First-principles data

## AgSbH<sub>4</sub>F<sub>2</sub> in I4/mmm
SevenNet-0 (machine-learned potential) results
unit cell volume (16 atoms): 242.4 Å³
volume per atom: 15.15 Å³

## CdTiO<sub>3</sub> in R3c
GGA-PBEsol results
unit cell volume (hexagonal axes, Z = 6): 337.3 Å³

## Cu<sub>8</sub>Ge in I4/mmm
vdW-DF-cx results
unit cell volume: 213.2 Å³
number of atoms in the cell: 18

## KBaBiUO7 in Ama2
HSE results
unit cell volume (44 atoms): 697.4 Å³

## HfSnO4 in Pnc2
GGA-PBEsol results
unit cell volume (12 atoms): 144.0 Å³
volume per atom: 12.00 Å³

## AuGaTe<sub>4</sub> in C2/m
r²SCAN+rVV10 results
unit cell volume: 320.5 Å³
number of formula units Z: 2
volume per atom: 26.71 Å³

## Sr2CdS3 in P-3m1
r²SCAN+rVV10 results
unit cell volume (Z = 1): 147.3 Å³
volume per atom: 24.55 Å³

## CdHg<sub>2</sub>ZnTeS<sub>3</sub> in Amm2
GAM results
unit cell volume (16 atoms): 455.6 Å³
volume per atom: 28.48 Å³